compound; space group; theory; result
monoclinic UIn2Br6; P2_1/c; r2SCAN+U; "E_above_hull 40 meV/atom; crystal density 4.68 g/cm^3"
ZrIn2Ga; I4/mmm; PET-MAD-S 1.6 (machine-learned potential); "C44 53.97 GPa; polycrystalline Poisson's ratio ν (Hill average) 0.239; longitudinal acoustic velocity (polycrystalline average) 4.359 km s⁻¹; polycrystalline transverse sound velocity 2.551 km s⁻¹; Debye temperature ΘD from the average sound velocity 308.0 K"